Computed values

1. ordered ZnS0.5Se0.5 (space group P3m1, no. 156): DFT-PBE unit-cell volume (4 atoms) 88.05 Å³, volume per atom 22.01 Å³
2. CdZnMg4As4 (space group Cm, no. 8): DFT-PBEsol unit-cell volume 408.3 Å³, number of formula units Z 2